Pt4MgSr2As3 (P-4m2) by r2SCAN → ωp 3.87 eV, Fermi-surface rms average of vF 4.87 ×10⁵ m/s, ρ0λ product 16.9 ×10⁻¹⁶ Ω m², lowest plasma frequency ωp 3.42 eV, largest principal plasma frequency 4.07 eV, best-axis ρλ 15.0 ×10⁻¹⁶ Ω m²